Computed values

r²SCAN+U gives BiMn2SnO6 (P1) an electron effective mass in a direction tilted 3 degrees from the a axis of 2.6 m0, a me* at 2° from [01−1] of 5.6 m0 and a me* at 7° from [1−1−1] of 35 m0.
r²SCAN+U predicts that Cr5Sr9O18 (Cmc2_1) has an electron effective mass along c of 18 m0 and an electron effective mass along b of 19 m0.
DFT-r2SCAN gives NpLa3P2N8 (P-3m1) an effective mass of conduction electrons within the a–b plane of 2.5 m0.
DFT-r2SCAN predicts that V2AgF11 (I4/mcm) has an effective mass of conduction electrons within the a–b plane of 33 m0 and an electron effective mass along c of 39 m0.
DFT-r2SCAN predicts that Ta2BaNa2O7 (I4/mmm) has an effective mass of conduction electrons within the a–b plane of 0.32 m0.
r²SCAN+rVV10 gives InCdCsAs2 (C2/m) an electron effective mass along b of 0.11 m0, an effective mass of electrons at an angle of 2° to the normal of the (100) plane of 0.17 m0 and an electron effective mass along a direction 2° from [001] of 0.27 m0.
r²SCAN+U gives CrNiTl2F6 (I4/mmm) an effective mass of conduction electrons within the a–b plane of 0.79 m0 and an electron effective mass along c of 0.49 m0.
r²SCAN+rVV10 gives RuCs5O4F2 (Amm2) an effective electron mass in the a direction of 23 m0.
DFT-r2SCAN gives ZnSr2O2Cl2 (I4/mmm) an effective mass of conduction electrons within the a–b plane of 0.34 m0 and an electron effective mass along c of 0.89 m0.
DFT-r2SCAN predicts that Cu2TbGdO2Te2 (P4mm) has an effective mass of conduction electrons within the a–b plane of 4.2 m0 and an electron effective mass along c of 1.3 m0.
DFT-r2SCAN predicts that Am2ZnRaO5 (I4/mcm) has an effective mass of conduction electrons within the a–b plane of 3.0 m0 and an electron effective mass along c of 7.3 m0.
r²SCAN+rVV10 predicts that C8H8Ag2N6O7S (Cc) has a me* at 7° from [101] of 9.2 m0, an electron effective mass along b of 12 m0 and a [10−1]-direction electron mass of 14 m0.
r²SCAN+U gives perovskite CdVO3 (Pnma) an effective electron mass in the a direction of 0.66 m0, an electron effective mass along c of 1.2 m0 and an electron effective mass along b of 9.4 m0.
r²SCAN+rVV10 gives ZrGaLiCl6 (P-31c) an effective mass of conduction electrons within the a–b plane of 1.7 m0 and an electron effective mass along c of 1.1 m0.
r²SCAN+U+rVV10 predicts that Ti2I3Br (Pmn21) has an electron effective mass along b of 2.5 m0 and an effective electron mass in the a direction of 3.9 m0.
r²SCAN+rVV10 gives PaPm2Rb2Se6 (C2/m) an effective mass of electrons at an angle of 4° to the normal of the (100) plane of 1.4 m0, an electron effective mass along b of 1.6 m0 and an electron effective mass along a direction 4° from [001] of 2.0 m0.